DFT results

Calculations on antiperovskite InLa₃O (+2.25% axial strain along [110] at fixed cross-section) with GGA-PBEsol yield a frequency of the lowest Γ-point optical mode (negative values denote imaginary frequencies) of 78.79 cm-1.

Calculations on Rh₂CrSc (space group P4/mmm) with r²SCAN yield a compression modulus of 164 GPa.